{"formula": "yttrium ruthenium silicide Y3Ru4Si12", "sg": "Cmce, No. 64", "xc": "r2SCAN", "E above hull [meV per atom]": 6, "atomization energy per atom [eV per atom]": 5.59, "density of states at the Fermi level [per eV per atom]": 0.20, "bare linear specific-heat coefficient γb [mJ/(mol K²)]": 9.1, "mass density [g/cm3]": 5.52}
{"formula": "palladium titanium sulfide PdTi4S8", "sg": "F-43m, No. 216", "xc": "r2SCAN", "E above hull [meV per atom]": 39, "atomization energy per atom [eV per atom]": 4.95, "density of states at the Fermi level [per eV per atom]": 0.16, "bare linear specific-heat coefficient γb [mJ/(mol K²)]": 4.8, "mass density [g/cm3]": 3.66}
{"formula": "intermetallic CoRhPt2", "sg": "Cmmm, No. 65", "xc": "r2SCAN", "E above hull [meV per atom]": 8, "atomization energy per atom [eV per atom]": 5.49, "density of states at the Fermi level [per eV per atom]": 0.91, "bare linear specific-heat coefficient γb [mJ/(mol K²)]": 8.52, "mass density [g/cm3]": 16.33, "E_form (SOC) [eV per atom]": -0.102}
{"formula": "Mg6Rh2Ag", "sg": "P42/mnm", "xc": "r2SCAN", "E above hull [meV per atom]": 44, "atomization energy per atom [eV per atom]": 2.97, "density of states at the Fermi level [per eV per atom]": 0.41, "bare linear specific-heat coefficient γb [mJ/(mol K²)]": 8.73, "mass density [g/cm3]": 4.89}